GGA-PBEsol gives AgGe2P3 in Imm2 a unit cell volume of 247.9 Å³, a number of atoms in the cell of 12 and a volume per atom of 20.66 Å³. WC gives Cs2LaBiSe4 in P2/m a volume of the unit cell (8 atoms) of 272.3 Å³. r²SCAN predicts that Y₂AgF₇ in No. 166 has a unit cell volume (hexagonal axes) of 437.7 Å³, a number of atoms in the cell of 30 and a volume per atom of 14.59 Å³. r2SCAN+rVV10 gives K4Tb3YS8 in R-3m a cell volume (hexagonal axes) of 1230 Å³ and a number of formula units Z of 3.